Simulation summary

crystal	space group	case	functional	result
(001)-oriented orthorhombic lanthanum copper scandium telluride La2CuScTe5 surface	Cmc21, No. 36	a half layer of La termination above Te, from the bulk band edges	HSE06	surface ionization energy 4.21 eV
rhombohedral sodium lead indium chloride NaPb2InCl6	R3, No. 146	-	r²SCAN+rVV10	electron mass (in the ab plane) 2.8 m_e; electron mass (along c) 1.6 m_e
orthorhombic barium manganese hafnium selenide Ba2MnHfSe5	Cmc21, No. 36	-	r²SCAN+rVV10	highest phonon frequency 271 cm-1; highest longitudinal phonon frequency at gamma 271 cm-1; mean phonon frequency 124 cm-1; Debye temperature of the mean phonon frequency 238 K; widest phonon gap 15 cm-1; zero point energy 23.1 meV/atom
LuRh	Pm-3m	-	r2SCAN	interband ε2 (0.5 eV) 73; interband ε2 (0.75 eV) 42; interband ε2 (1 eV) 32; interband ε2 (1.25 eV) 22; interband ε2 (1.5 eV) 15; interband ε2 (2 eV) 9.7
Sb2O5	C2/c	-	r2SCAN	strongest Raman line 432 cm-1; strongest Raman line percent of area 39; strongest Raman line efficiency 540 ×10⁻⁹ per cm per sr; total Raman efficiency 1400 ×10⁻⁹ per cm per sr; mean electronic permittivity 4.55
tetragonal calcium magnesium germanide Ca2MgGe2	P4/mbm, No. 127	-	r2SCAN	field gradient Vzz (Ca) 1.60 ×10²¹ V/m²; field gradient's asymmetry (Ca) 0.04; quadrupole coupling size (Ca) 1.58 MHz; highest NQR line (Ca) 0.338 MHz; field gradient Vzz (Mg) 1.41 ×10²¹ V/m²; field gradient's asymmetry (Mg) 0.00
F-43m NbRuSb(110) on I41/amd ZrSiO4(100)	-	-	r²SCAN+rVV10	work of separation 1.62 J/m²; shortest distance across 2.06 Å; interface dipole 0.0463 eV
orthorhombic Ag2GeS3(100)/hexagonal MoTe2(0001)	-	-	r²SCAN+rVV10 with HSE06 band edges	valence offset (film less substrate) -0.728 eV; conduction offset (film less substrate) -0.316 eV
trigonal cesium sodium hafnium fluoride CsNaHfF6	P-31c, No. 163	-	HSE06	calculated band gap 8.96 eV
orthorhombic hafnium titanium platinum nitride Hf3TiPt2N	Immm, No. 71	-	r2SCAN	states at the Fermi level per eV per atom of its element (Hf 5d) 0.37; states at the Fermi level per eV per atom of its element (Ti 3d) 0.76; states at the Fermi level per eV per atom of its element (Pt 5d) 0.13; states at the Fermi level per eV per atom of its element (N 2p) 0.034
monoclinic tetrafluoroethene (C2F4)	P21/c, No. 14	-	vdW-DF3-opt1	volume 12.0 Å³/atom
Cs2OsCl5F	I4mm	-	r²SCAN+rVV10	energy above hull 5 meV/atom; cohesive energy 3.68 eV/atom; density 4.25 g/cm³; formation energy with spin-orbit coupling -1.720 eV/atom
monoclinic V3O4F2	P21, No. 4	-	r²SCAN+U	net moment 0.56 μB/atom
BiInS	C2/m	-	HSE06 + SOC	undoped Seebeck coefficient (best conducting, 300 K) 151 μV/K; undoped Seebeck coefficient (best conducting, 600 K) 126 μV/K; undoped Seebeck coefficient (best conducting, 900 K) 116 μV/K; undoped Seebeck coefficient (second, 300 K) -360 μV/K; undoped Seebeck coefficient (second, 600 K) -270 μV/K; undoped Seebeck coefficient (second, 900 K) -237 μV/K
tetragonal Ca-Pt-Sn compound Ca5Pt2Sn	I4/mcm, No. 140	lattice fixed to that of Sr5Pt2Sn	r2SCAN	bulk modulus 18 GPa
tetragonal cadmium tin telluride CdSn4Te5	I4/mmm, No. 139	-	PBEsol	elastic constant C33 125.8 GPa; elastic constant C44 13.65 GPa; Poisson's ratio (Hill average) 0.271; longitudinal speed of sound in a polycrystal 3.509 km/s; transverse speed of sound in a polycrystal 1.966 km/s; elastic Debye temperature 209.1 K